InSn2Br5 (I4/mcm) / DD-r2SCANH with spin-orbit coupling / DD-r2SCANH minimum direct gap minus fundamental gap: 0.10 eV
anti-K2NiF4-type K$_{4}$OBr$_{2}$ / DD-r2SCANH with spin-orbit coupling / DD-r2SCANH minimum direct gap minus fundamental gap: 0.00 eV
Bi$_{2}$GeO$_{5}$ (#36) / DD-r2SCANH with spin-orbit coupling / DD-r2SCANH minimum direct gap minus fundamental gap: 0.19 eV
orthorhombic LaBO$_{3}$ / DD-r2SCANH with spin-orbit coupling / DD-r2SCANH minimum direct gap minus fundamental gap: 0.04 eV